Computed values

compound	space group	case	experimental value	method	result
Y<sub>2</sub>Fe<sub>3</sub> intermetallic	Cmce, #64	-	-	DFT-r2SCAN	E_above_hull 110 meV/atom; cohesive energy of the solid 4.35 eV atom⁻¹; total DOS at the Fermi energy 0.72 per eV per atom; bare electronic specific heat coefficient γ 8.50 mJ/(mol K²); D<sub>calc</sub> 6.02 g cm⁻³
copper silver iridium bromide CuAgIrBr<sub>6</sub>	R3, #146	+2.4% (0001) biaxial strain	-	PBEsol+DMFT	γ<sub>el</sub> 29.655 mJ/(mol K²)
cesium hafnium nitride CsHf<sub>2</sub>N<sub>3</sub>	P-3m1, #164	-	-	r2SCAN, harmonic, at constant volume	C<sub>v</sub> (r2SCAN, harmonic, T = 298 K) 120.6 J/(mol K)
cobalt palladium niobium selenide Co<sub>2</sub>PdNb<sub>4</sub>Se<sub>12</sub>	C2/m, #12	-	-	r2SCAN+rVV10	E_above_hull 0.0 meV/atom; cohesive energy of the solid 4.69 eV atom⁻¹; total DOS at the Fermi energy 0.10 per eV per atom; bare electronic specific heat coefficient γ 4.6 mJ/(mol K²); D<sub>calc</sub> 6.32 g cm⁻³
BaAgZn<sub>2</sub> intermetallic	Pmmn, #59	-	-	DFT-r2SCAN	E_above_hull 70 meV/atom; cohesive energy of the solid 2.16 eV atom⁻¹; total DOS at the Fermi energy 0.51 per eV per atom; bare electronic specific heat coefficient γ 4.84 mJ/(mol K²); D<sub>calc</sub> 6.11 g cm⁻³
Fe<sub>2</sub>CrAl intermetallic	P4/mmm, #123	-	-	DFT-r2SCAN	E_above_hull 221 meV/atom; cohesive energy of the solid 4.05 eV atom⁻¹; total DOS at the Fermi energy 0.77 per eV per atom; bare electronic specific heat coefficient γ 7.24 mJ/(mol K²); D<sub>calc</sub> 6.59 g cm⁻³
barium platinum germanide BaPtGe<sub>3</sub>	I4mm, #107	-	-	DFT-r2SCAN	vibrational entropy at 50 K 24.5 J/(mol K); vibrational entropy at 100 K 75.5 J/(mol K); vibrational entropy at 200 K 149.0 J/(mol K); vibrational entropy at 298 K 196.5 J/(mol K); vibrational entropy at 600 K 282.0 J/(mol K); vibrational entropy at 1000 K 345.5 J/(mol K)
Nb6Zn7	R-3m	-	-	DFT-r2SCAN	E_above_hull 0.0 meV/atom; cohesive energy of the solid 3.97 eV atom⁻¹; total DOS at the Fermi energy 0.35 per eV per atom; bare electronic specific heat coefficient γ 10.8 mJ/(mol K²); D<sub>calc</sub> 8.40 g cm⁻³
Ca8Sb5S	I-4	-	-	r2SCAN+rVV10	E_above_hull 52 meV/atom; cohesive energy of the solid 3.83 eV atom⁻¹; total DOS at the Fermi energy 0.46 per eV per atom; bare electronic specific heat coefficient γ 15.0 mJ/(mol K²); D<sub>calc</sub> 3.95 g cm⁻³; SOC-corrected formation energy -1.350 eV atom⁻¹
TiNbPtAl<sub>3</sub> intermetallic	Amm2, #38	-	-	PBEsol+DMFT	γ<sub>el</sub> 8.646 mJ/(mol K²)
MgZr<sub>3</sub>Ir<sub>2</sub>NiGa<sub>2</sub>	Amm2, #38	-	-	PBEsol+DMFT	γ<sub>el</sub> 12.627 mJ/(mol K²)
HfMn<sub>3</sub>Pd<sub>12</sub> intermetallic	P4/mmm, #123	-	-	DFT-r2SCAN	E_above_hull 5 meV/atom; cohesive energy of the solid 4.57 eV atom⁻¹; total DOS at the Fermi energy 0.63 per eV per atom; bare electronic specific heat coefficient γ 23.7 mJ/(mol K²); D<sub>calc</sub> 11.13 g cm⁻³; SOC-corrected formation energy -0.493 eV atom⁻¹
Ba<sub>2</sub>CaMg<sub>3</sub>Sn<sub>4</sub> intermetallic	P-4m2, #115	-	-	DFT-r2SCAN	E_above_hull 56 meV/atom; cohesive energy of the solid 3.03 eV atom⁻¹; total DOS at the Fermi energy 0.33 per eV per atom; bare electronic specific heat coefficient γ 7.9 mJ/(mol K²); D<sub>calc</sub> 4.62 g cm⁻³; SOC-corrected formation energy -0.600 eV atom⁻¹
Ag3ZnIn	P213	-	-	a learned potential, harmonic, at constant volume, without any electrons' part, on a structure that the potential relaxed and DFT didn't	lattice specific heat C<sub>v</sub> at 298 K (harmonic phonons, ML potential) 121.5 J/(mol K)
BiMg2O4	Fd-3m	-	-	r2SCAN, harmonic	edge wavenumber ratio ν<sub>high</sub>/ν<sub>low</sub> for the first gap in the r2SCAN lattice vibration spectrum (1 in the absence of a gap) 1.14; phonon zero-point energy computed with the r2SCAN functional 60.9 meV/atom; r²SCAN-calculated S<sub>vib</sub> at 298 K 137.9 J/(mol K)
VW<sub>2</sub> intermetallic	I4/mmm, #139	+3% shear deformation between [001] and [110]	-	PBEsol+DMFT	γ<sub>el</sub> 3.429 mJ/(mol K²)
Ge<sub>2</sub>V<sub>2</sub>O<sub>7</sub>	C2/c, #15	-	-	r2SCAN+U	vibrational entropy at 50 K 13 J/(mol K); vibrational entropy at 100 K 51 J/(mol K); vibrational entropy at 200 K 130 J/(mol K); vibrational entropy at 298 K 200 J/(mol K); vibrational entropy at 600 K 358 J/(mol K); vibrational entropy at 1000 K 488 J/(mol K)
211 MAX phase Cr<sub>2</sub>AlC	-	u: 3.0, j: 0.48, double counting: fixed, bands: pbesol, kelvin: 600	Cr2AlC (Cr2AlC type, P63/mmc): Sommerfeld coefficient 15.12 mJ/(mol K²) (specific heat); Cr2AlC (MAX phase, P63/mmc): band gap 0 eV (a metal, no gap)	PBEsol+DMFT at 600 K with U = 3 eV, J = 0.48 eV and a fixed double counting, paramagnetic	paramagnetic DMFT band gap 0.0 eV; DMFT mass renormalization 1.19; Sommerfeld parameter γ per f.u. in dynamical mean-field theory (DMFT) 8.5 mJ/(mol K²); largest dynamically screened local magnetic moment along a single axis in the paramagnetic phase (DMFT) 0.21 μB; largest instantaneous local magnetic moment along one axis from DMFT 1.793 μB
magnesium platinum boride Mg<sub>2</sub>Pt<sub>6</sub>B	Fm-3m, #225	-	-	r2SCAN, harmonic	edge wavenumber ratio ν<sub>high</sub>/ν<sub>low</sub> for the first gap in the r2SCAN lattice vibration spectrum (1 in the absence of a gap) 1.05; phonon zero-point energy computed with the r2SCAN functional 36.2 meV/atom; r²SCAN-calculated S<sub>vib</sub> at 298 K 308.7 J/(mol K)
VSnTeS2Se	Cm	on the lattice of NbSnTeS2Se	-	PBEsol+DMFT	γ<sub>el</sub> 42.810 mJ/(mol K²)
ordered TaW<sub>4.5</sub>Mo<sub>0.5</sub>	P-3m1, #164	-	-	PBEsol+DMFT	γ<sub>el</sub> 4.560 mJ/(mol K²)
ScAuZn11	C2/m	-	-	DFT-r2SCAN	E_above_hull 23 meV/atom; cohesive energy of the solid 2.00 eV atom⁻¹; total DOS at the Fermi energy 0.26 per eV per atom; bare electronic specific heat coefficient γ 7.9 mJ/(mol K²); D<sub>calc</sub> 8.12 g cm⁻³; SOC-corrected formation energy -0.190 eV atom⁻¹
strontium palladium silicide SrPd<sub>2</sub>Si<sub>2</sub>	I4/mmm, #139	-	-	DFT-r2SCAN	heat capacity at constant volume (50 K) 38.0 J/(mol K); heat capacity at constant volume (100 K) 77.5 J/(mol K); heat capacity at constant volume (200 K) 108.0 J/(mol K); heat capacity at constant volume (298 K) 116.5 J/(mol K); heat capacity at constant volume (600 K) 122.5 J/(mol K); heat capacity at constant volume (1000 K) 124.0 J/(mol K)
Sb3As	Pmm2	-	-	r2SCAN+rVV10	E_above_hull 35 meV/atom; cohesive energy of the solid 2.83 eV atom⁻¹; total DOS at the Fermi energy 0.09 per eV per atom; bare electronic specific heat coefficient γ 0.80 mJ/(mol K²); D<sub>calc</sub> 6.46 g cm⁻³; SOC-corrected formation energy 0.031 eV atom⁻¹
tantalum niobium tungsten telluride TaNb<sub>2</sub>WTe<sub>8</sub>	Imm2, #44	-	-	PBEsol+DMFT	γ<sub>el</sub> 21.28 mJ/(mol K²)
La<sub>3</sub>In<sub>5</sub> intermetallic	Cmcm, #63	-	-	DFT-r2SCAN	E_above_hull 0.0 meV/atom; cohesive energy of the solid 3.66 eV atom⁻¹; total DOS at the Fermi energy 0.63 per eV per atom; bare electronic specific heat coefficient γ 11.84 mJ/(mol K²); D<sub>calc</sub> 6.95 g cm⁻³
MgTiZnGa intermetallic	Pmmm, #47	-	-	DFT-r2SCAN	E_above_hull 35 meV/atom; cohesive energy of the solid 2.97 eV atom⁻¹; total DOS at the Fermi energy 0.29 per eV per atom; bare electronic specific heat coefficient γ 2.68 mJ/(mol K²); D<sub>calc</sub> 5.36 g cm⁻³
ScTiC2	P63/mmc	-	-	DFT-r2SCAN	E_above_hull 55 meV/atom; cohesive energy of the solid 6.72 eV atom⁻¹; total DOS at the Fermi energy 0.32 per eV per atom; bare electronic specific heat coefficient γ 3.04 mJ/(mol K²); D<sub>calc</sub> 4.27 g cm⁻³
Ni4GaAl	C2/m	-	-	DFT-r2SCAN	E_above_hull 90 meV/atom; cohesive energy of the solid 4.51 eV atom⁻¹; total DOS at the Fermi energy 0.55 per eV per atom; bare electronic specific heat coefficient γ 7.74 mJ/(mol K²); D<sub>calc</sub> 8.09 g cm⁻³
Ti<sub>8</sub>C<sub>4</sub>N<sub>3</sub>	C2/m, #12	-	-	DFT-r2SCAN	E_above_hull 30 meV/atom; cohesive energy of the solid 6.87 eV atom⁻¹; total DOS at the Fermi energy 0.29 per eV per atom; bare electronic specific heat coefficient γ 10.3 mJ/(mol K²); D<sub>calc</sub> 5.01 g cm⁻³
Ti<sub>2</sub>Rh intermetallic	I4/mmm, #139	-	-	DFT-r2SCAN	vibrational entropy at 50 K 3.6 J/(mol K); vibrational entropy at 100 K 19.8 J/(mol K); vibrational entropy at 200 K 54.6 J/(mol K); vibrational entropy at 298 K 80.4 J/(mol K); vibrational entropy at 600 K 130.2 J/(mol K); vibrational entropy at 1000 K 168.0 J/(mol K)
Nb<sub>3</sub>Au intermetallic	Pm-3n, #223	-	-	PET-OMAD-S (machine-learned potential)	direction-averaged CLTE at 300 K 9.226 ppm/°C; Grüneisen γ(300 K) 2.132; C<sub>P</sub>(T = 300 K) 98.24 J/(mol K); entropy at 298.15 K 155.20 J/(mol K)